| Crystal | Symmetry | System | Theory | Remark | Result |
|---|---|---|---|---|---|
| triclinic Ca₁₇CuMo₆O₃₅F | P1 | (1-12) surface plane | r2SCAN | - | surface energy 1.0 J/m² |
| D011 NiAl₃ | - | - | r2SCAN | - | colour CIELAB (L*) 81; colour CIELAB (a*) 3; colour CIELAB (b*) -3; colour CIELAB (C*) 4 |
| InAl4PAs4 | R3m | - | PBEsol | - | volume 23 Å³ per atom |
| triclinic Cd(H₂PO₃)₂·H₂O | P-1 | - | r2SCAN+rVV10 shifted to the HSE06 gap | - | refractive index at 589 nm (nearly perpendicular to the ac plane) 1.59; refractive index at 589 nm (at 42° from c) 1.61; refractive index at 589 nm (at 23° from a) 1.65 |
| monoclinic Rb₂Zn₃(SeO₃)₄ | P2₁/c | on the r2SCAN structure | G₀W₀@HSE06 | - | computed band gap 7.4 eV |
| a-TiO₂-Nb₂O₅-Ta₂O₅-TeO₂ (molar ratio 39.3:16:6.7:38) | - | - | r2SCAN+rVV10 | a learned potential made the glass | density 5.042 g/cm³; Young's modulus 71.4 GPa; mean coordination of the cations 5.09; mean bond length 1.952 Å; formation energy -2.49 eV/atom |
| LiPbPuCl6 | P-31c | - | r2SCAN+U | - | energy above hull 35 meV/atom; density 4.42 g/cm³ |
| trigonal CaPtTeO₆ | P312 | - | r2SCAN | - | elastic constant (C11) 259 GPa; elastic constant (C12) 125 GPa; elastic constant (C13) 67.2 GPa; elastic constant (C33) 115 GPa; elastic constant (C44) 49.9 GPa; elastic constant (C15) -8.1 GPa |
| monoclinic C₁₅H₂₃NO | C2 | - | r2SCAN+rVV10 | - | electron mass (along b) 1.9 m_e; electron mass (at 4° from a) 15 m_e |
| KNOF2 | Pnma | (100) surface, 6.9 Å film | HSE06 | - | surface ionization energy 7.6 eV |
| cubic ZnS(110) on top of cubic CaF₂(110) | - | - | r2SCAN+rVV10 with HSE06 band edges | - | valence offset (film less substrate) 3.96 eV; conduction offset (film less substrate) -2.13 eV |
| ReW/a-Al₂O₃ gate stack | - | - | r2SCAN | a learned potential made the glass | work function of the parted electrode 4.343 eV; unrelaxed work of separation 2.180 J/m² |
| Pd2RhTe2 | Ibam | - | r2SCAN | - | field gradient Vzz (Pd) -3.24 ×10²¹ V/m²; field gradient's asymmetry (Pd) 0.83; quadrupole coupling size (Pd) 51.7 MHz; highest NQR line (Pd) 14.1 MHz; field gradient Vzz (Rh) 3.12 ×10²¹ V/m²; field gradient's asymmetry (Rh) 0.41 |
| Fe5Al6 | I4/mmm | (001) surface | r2SCAN | - | work function 3.5 eV |
| orthorhombic ScGe(010)/orthorhombic GdScO₃(001) interface | - | - | r2SCAN+rVV10 | this method failed a lab check: work of separation | work of separation 1.50 J/m² |
| orthorhombic Sc₃PS₂ | Immm | - | r2SCAN | - | interband ε2 (0.5 eV) 14; interband ε2 (0.75 eV) 13; interband ε2 (1 eV) 4.0; interband ε2 (1.25 eV) 2.3; interband ε2 (1.5 eV) 1.8; interband ε2 (2 eV) 2.0 |